N-type carriers in KScF4 (space group C2/m, no. 12) was studied in r2SCAN+SOC, where its Seebeck coefficient at 900 K (doping 1e+18 per cm³) equals -735 μV/K, its Seebeck coefficient at 900 K (doping 1e+19 per cm³) equals -536 μV/K, its Seebeck coefficient at 900 K (doping 1e+20 per cm³) equals -338 μV/K and its Seebeck coefficient at 900 K (doping 1e+21 per cm³) equals -142 μV/K.
Within DFT-r2SCAN, Rb2GdYO4 (space group P-3m1, no. 164) is found to have a mean electron mass of 0.76 m_e.
PdCrSe4 (space group P2/m, no. 10) (moments aligned ferromagnetically) was studied in rev-vdW-DF2, where its net moment equals 0.4 μB/atom.
Within SevenNet-0 (machine-learned potential), Sc3Au2Pt (space group P4/mmm, no. 123) is found to have an energy of formation of -1.0 eV/atom.